- La4C2Cl5 (Immm, no. 71): r²SCAN+rVV10 C_abs/V of a small sphere in water (400–700 nm) 14 μm²/μm³, C_abs/V of a small sphere in water (700–1350 nm) 5.7 μm²/μm³
- Y4Mg3Ni (P4/mmm, no. 123): r²SCAN C_abs/V of a small sphere in water (400–700 nm) 22 μm²/μm³, C_abs/V of a small sphere in water (700–1350 nm) 7.4 μm²/μm³
- Cu2ZrTe3 (P21/m, no. 11): r²SCAN+rVV10 C_abs/V of a small sphere in water (400–700 nm) 8.6 μm²/μm³, C_abs/V of a small sphere in water (700–1350 nm) 2.5 μm²/μm³
- BaPdCu (P-6m2): r²SCAN C_abs/V of a small sphere in water (400–700 nm) 18 μm²/μm³, C_abs/V of a small sphere in water (700–1350 nm) 7.9 μm²/μm³
- Mg3Ir3Ga2 (Immm, no. 71): r²SCAN C_abs/V of a small sphere in water (400–700 nm) 19 μm²/μm³, C_abs/V of a small sphere in water (700–1350 nm) 5.3 μm²/μm³
- D019 Ti3Ga: r²SCAN C_abs/V of a small sphere in water (400–700 nm) 14 μm²/μm³, C_abs/V of a small sphere in water (700–1350 nm) 5.0 μm²/μm³
- Ni5As4 (C2/m, no. 12): r²SCAN C_abs/V of a small sphere in water (400–700 nm) 19 μm²/μm³, C_abs/V of a small sphere in water (700–1350 nm) 4.8 μm²/μm³
- Sr2Pd4InSn3 (P-4m2, no. 115): r²SCAN C_abs/V of a small sphere in water (400–700 nm) 38 μm²/μm³, C_abs/V of a small sphere in water (700–1350 nm) 4.9 μm²/μm³
- PdAu6 (P4/mmm): r²SCAN C_abs/V of a small sphere in water (400–700 nm) 21 μm²/μm³, C_abs/V of a small sphere in water (700–1350 nm) 5.7 μm²/μm³
- Ti4MnCo5 (P4/mmm, no. 123): r²SCAN C_abs/V of a small sphere in water (400–700 nm) 7.8 μm²/μm³, C_abs/V of a small sphere in water (700–1350 nm) 4.6 μm²/μm³
- HfTiZnAl (P4mm, no. 99): r²SCAN C_abs/V of a small sphere in water (400–700 nm) 16 μm²/μm³, C_abs/V of a small sphere in water (700–1350 nm) 5.6 μm²/μm³
- CoNi2Sb6 (P-31m, no. 162): r²SCAN C_abs/V of a small sphere in water (400–700 nm) 7.9 μm²/μm³, C_abs/V of a small sphere in water (700–1350 nm) 1.9 μm²/μm³
- ordered Hf3In0.5Al0.5 (P4/mmm, no. 123): r²SCAN C_abs/V of a small sphere in water (400–700 nm) 14 μm²/μm³, C_abs/V of a small sphere in water (700–1350 nm) 4.2 μm²/μm³
- BaCa2Ag2Sn2 (R-3m, no. 166): r²SCAN C_abs/V of a small sphere in water (400–700 nm) 14 μm²/μm³, C_abs/V of a small sphere in water (700–1350 nm) 2.3 μm²/μm³
- Y2MgIr4Si3 (P-4m2, no. 115): r²SCAN C_abs/V of a small sphere in water (400–700 nm) 15 μm²/μm³, C_abs/V of a small sphere in water (700–1350 nm) 5.9 μm²/μm³
- In2Bi (Fmmm, no. 69): r²SCAN+rVV10 C_abs/V of a small sphere in water (400–700 nm) 4.9 μm²/μm³, C_abs/V of a small sphere in water (700–1350 nm) 2.0 μm²/μm³
- CrNi (P4/mmm, no. 123): r²SCAN C_abs/V of a small sphere in water (400–700 nm) 8.1 μm²/μm³, C_abs/V of a small sphere in water (700–1350 nm) 4.2 μm²/μm³
- Nb5Cr4Ru (P4/mmm, no. 123): r²SCAN C_abs/V of a small sphere in water (400–700 nm) 8.3 μm²/μm³, C_abs/V of a small sphere in water (700–1350 nm) 4.2 μm²/μm³
- CsBiN (C2/m): r²SCAN+rVV10 C_abs/V of a small sphere in water (400–700 nm) 17 μm²/μm³, C_abs/V of a small sphere in water (700–1350 nm) 11 μm²/μm³
- Cu5Zn (C2/m, no. 12): r²SCAN C_abs/V of a small sphere in water (400–700 nm) 29 μm²/μm³, C_abs/V of a small sphere in water (700–1350 nm) 0.70 μm²/μm³
- Hf2V3W (R-3m, no. 166): r²SCAN C_abs/V of a small sphere in water (400–700 nm) 10 μm²/μm³, C_abs/V of a small sphere in water (700–1350 nm) 4.2 μm²/μm³
- CaY4Al5 (P4/mmm, no. 123): r²SCAN C_abs/V of a small sphere in water (400–700 nm) 12 μm²/μm³, C_abs/V of a small sphere in water (700–1350 nm) 3.3 μm²/μm³
- Nb4AuGeC2 (P-6m2, no. 187): r²SCAN C_abs/V of a small sphere in water (400–700 nm) 13 μm²/μm³, C_abs/V of a small sphere in water (700–1350 nm) 4.2 μm²/μm³
- WCo2RuP4 (P-6m2, no. 187): r²SCAN C_abs/V of a small sphere in water (400–700 nm) 16 μm²/μm³, C_abs/V of a small sphere in water (700–1350 nm) 4.5 μm²/μm³